1. AsTeSe2 (P1, no. 1): r2SCAN compression modulus 5 GPa
2. BaCaMgSbP (Cmc2_1, no. 36), C_P center: r2SCAN+rVV10 with HSE06 band edges unpaired-spin count for q = 0 1, unpaired-spin count for q = -1 0.00
3. BaAgSb (P6_3/mmc, no. 194): r2SCAN+rVV10 zz component of the Sb electric-field-gradient tensor in its principal axis system -14.8 ×10²¹ V/m², Sb-site field-gradient asymmetry parameter 0.00, absolute value of the nuclear quadrupole coupling constant of antimony 194 MHz, position of the highest-frequency peak in the antimony NQR spectrum 58.2 MHz
4. La4NiAg3 (Pmm2, no. 25): r2SCAN average volume per atom 27.3 Å3/atom